DFT results

## RhIrAl2 in P4/mmm, no. 123
r²SCAN results
interband ε2 at 0.5 eV: 23
interband ε2 at 0.75 eV: 26
interband ε2 at 1 eV: 25
interband ε2 at 1.25 eV: 23
interband ε2 at 1.5 eV: 19
interband ε2 at 2 eV: 14